{"formula": "In3Ga3P4As2", "sg": "P3m1", "xc": "r2SCAN-L", "cell volume [Å³]": 286.8, "number of formula units Z": 1}
{"formula": "PmSe", "sg": "Fm-3m", "xc": "r2SCAN+rVV10", "cell volume [Å³]": 205.0, "number of atoms in the cell": 8}
{"formula": "Ga5In2Sb7", "sg": "R3m", "xc": "r2SCAN meta-GGA", "cell volume (hexagonal axes, Z = 3) [Å³]": 1287}
{"formula": "CuAl3As2S2", "sg": "P-4m2", "xc": "PET-OMat-S (machine-learned potential)", "cell volume (Z = 1) [Å³]": 168.1}
{"formula": "H8Ni3O12P2", "sg": "P2_1/c", "xc": "PBEsol+U", "cell volume [Å³]": 402.7, "number of atoms in the cell": 50, "volume per atom [Å³]": 8.053}
{"formula": "Ge2Si", "sg": "Imm2", "xc": "DFT-LDA", "cell volume (Z = 4) [Å³]": 251.8, "volume per atom [Å³]": 20.98}
{"formula": "alpha-O3SiSr", "xc": "revPBE+D3", "cell volume (Z = 12) [Å³]": 900.6}
{"formula": "Zr2TaCN", "sg": "C2", "xc": "HSE06 hybrid DFT", "cell volume [Å³]": 277.4, "number of formula units Z": 4}
{"formula": "NiRu7Si12", "sg": "C222", "xc": "MACE-MPA-0 (machine-learned potential)", "cell volume (Z = 2) [Å³]": 548.3}
{"formula": "Pb2S5Zn3", "sg": "R3m", "xc": "HSE06 hybrid DFT", "cell volume (hexagonal axes) [Å³]": 753.0, "number of atoms in the cell": 30}
{"formula": "Br4Li2Mg", "sg": "Cmmm", "xc": "r2SCAN+rVV10", "cell volume (14 atoms) [Å³]": 322.3}
{"formula": "B2Ga2In3P7", "sg": "R3m", "xc": "PET-OMAD-S (machine-learned potential)", "cell volume (hexagonal axes, 42 atoms) [Å³]": 826.2}
{"formula": "C22H26CdN4O6", "sg": "C2", "xc": "r2SCAN+rVV10", "cell volume [Å³]": 1071, "number of formula units Z": 2}
{"formula": "BeCu3Te4", "sg": "I-42m", "xc": "r2SCAN+rVV10", "cell volume [Å³]": 382.7, "number of formula units Z": 2}
{"formula": "BaNi2As2", "sg": "C2/m", "xc": "CHGNet 0.3.0 (machine-learned potential)", "cell volume (10 atoms) [Å³]": 204.9}
{"formula": "I2LaO2Y", "sg": "Imma", "xc": "DFT-LDA", "cell volume [Å³]": 565.9, "number of formula units Z": 4}